First-principles data

Crystal, Symmetry, System, Theory, Remark, Result, experimental value
RhSc6As2, P-62m, "(10-10) face, 12.7 Å film", hybrid DFT (HSE06), -, theoretical VBM–CBM gap 0.00 eV, -
Bi2MoO6, Pbca, -, DFT (r2SCAN), -, energy above the ground-state hull 57 meV per atom; E_coh 4.71 eV/atom; calculated density 8.47 g/cm^3; formation energy with SOC -1.581 eV/atom, "Bi2MoO6 (koechlinite, Pca21): density = 8.29 g/cm³ (calculated from X-ray cell)"
SnBaGe3O9, P-6c2, -, DFT (r2SCAN), -, frequency of the highest polar LO mode 911 1/cm, -
V4Pd3CaO12, R-3, -, r2SCAN+U, -, average Ca Bader charge 1.60 e; average Pd Bader charge 1.00 e; average V Bader charge 2.21 e; average O Bader charge -1.12 e, -
La2Rh3CuSi4, P-4m2, -, DFT (r2SCAN), -, principal component of the electric field gradient at the lanthanum site 6.71 ×10²¹ V/m²; EFG asymmetry (La) 0.44; absolute value of eQV_zz/h at the lanthanum nucleus 33.4 MHz; highest zero-field quadrupole resonance frequency of the La nuclei 7.02 MHz; principal component of the electric field gradient at the copper site 1.84 ×10²¹ V/m²; EFG asymmetry (Cu) 0.00, -
AgCdInSe3, Cm, "(010) surface, 4.3 Å film", PBEsol+D3(BJ), doubtful: it includes the strain energy of another functional's geometry, surface formation energy 0.54 J/m^2, -
Ba2HfTcO6, Fm-3m, -, DFT (r2SCAN), -, electron DOS mass mde 1.7 m_0; effective density of states for electrons at T = 300 K 5.7e+19 cm⁻³; E(next same-spin CB) − E(lowest CB) 0.65 eV; valence-band hole effective mass 2.1 m_0; hole DOS mass mdh 3.4 m_0; effective DOS Nv (T = 300 K) 1.6e+20 cm⁻³, -
Zn3Pt2NiY3, P-62m, "(10-10) face, outermost layer Pt, subsurface Y and, on the other side, outermost layer Zn, subsurface YNiZn", DFT (r2SCAN), -, average surface energy of the two slab faces 1.30 J/m^2; mean surface stress (fxx + fyy)/2 (tension positive) 0.4 N/m, -
HgCuGeF6, C2, -, DFT (r2SCAN), -, saturation magnetization 0.042 T; spin polarization ratio at the Fermi level -97 %, -
PtSSe, P-3m1, "free-standing 2D crystal, 1 layer", HSE06+D3(BJ), doubtful: this k-mesh is coarse for a metal, surface ionization potential 6.95 eV, -
Tl4CdP4Se, R3m, -, SevenNet-0+D3(BJ) (machine-learned potential), -, formation enthalpy 0.10 eV/atom, -
In4Au2Y3, C2/m, -, DFT (r2SCAN), -, absorptive part ε2 of the interband dielectric function averaged from 800 to 2500 nm 31, -
RhIn3Rb3O8, R-3m, -, DFT (r2SCAN), -, conduction-band effective mass 2.00 m_0, -
Zn2GeF8, C2/m, -, DFT (r2SCAN), -, zinc 3d occupation number per atom 10; VBM-referenced center of mass of the occupied Zn 3d partial DOS -2.82 eV; germanium 4s occupation number per atom 0.5; VBM-referenced center of mass of the occupied Ge 4s partial DOS -7.89 eV; germanium 4p occupation number per atom 0.7; VBM-referenced center of mass of the occupied Ge 4p partial DOS -4.87 eV, -
Ca4As2HBr, R-3m, -, DD-r2SCANH, -, theoretical lowest direct band-gap energy E_dir 2.835 eV, -
Y2Ba2O5, C2/m, -, r2SCAN shifted to the HSE06 gap, -, long-wavelength refractive index 1.93; ε∞ 3.71; n at 589 nm 1.96; birefringence Δn at long wavelengths 0.021; birefringence Δn at 589 nm 0.023; Abbe number Vd 38, -
SnAu3Pd4, I4/mmm, -, DFT (r2SCAN), -, CIELAB lightness L* 81; a* (CIELAB colour) 0.00; color parameter b* 5; C* value in CIELAB color space 5, -
Pt6Ni5Ti, Cmmm, -, DFT (r2SCAN), -, principal component of the electric field gradient at the titanium site -1.48 ×10²¹ V/m²; EFG asymmetry (Ti) 0.90; absolute value of eQV_zz/h at the titanium nucleus 8.84 MHz; highest zero-field quadrupole resonance frequency of the Ti nuclei 1.73 MHz, -
C14H16Cl2N2O6, P-1, at 8 GPa, r2SCAN+D3(BJ)-ATM, doubtful, mh* (harmonic average over directions) 3.835 m_0, -
Au2SrBa3O4Br2, Cm, on the lattice of Ba3SrAu2O4I2, DFT-PBEsol, -, theoretical VBM–CBM gap 2.34 eV, -
FeLi2SiS4, Pmn21, -, DFT (r2SCAN), -, rigidity modulus 20 GPa; elastic modulus 53 GPa, -
Ga9Cu37Si6, R3m, "wavelength: 633, thickness: 10", DFT (r2SCAN), -, minimum ħω_p over polarizations 3.27 eV; intermediate principal plasma energy normalized to the largest 0.96; power reflection coefficient at 633 nm 69 %; plasmonic figure of merit −ε′/ε″ at 633 nm 0.52; L* value 86; CIELAB red–green component 0.00, -
zirconium disilicide (021) (Cmcm)/cesium germanium iodide (11-20) (R3m), -, -, r2SCAN+rVV10, this method failed a lab check: work of separation, interfacial work of separation 0.321 J/m^2, -
SiO2, P6322, -, hybrid DFT (HSE06), -, formation enthalpy -2.93 eV/atom, "SiO2 (alpha quartz, P3121): formation enthalpy = -910.94 kJ/mol"